r2SCAN+rVV10 predicts that C₁₂H₁₆ClCuN₄O₅ (P-1, no. 2) has a ΔHf of -0.13 eV/atom.

r²SCAN predicts that Al₄Cu₂Fe (I4/mmm, no. 139) has a ΔHf of -0.21 eV/atom.

r²SCAN predicts that CaCrOsP₂ (I-4m2, no. 119) has a ΔHf of -0.77 eV/atom.

SevenNet-l3i5 (machine-learned potential) gives La₂S₇Zr₂ (Fd-3m, no. 227) a ΔHf of -1.78 eV/atom.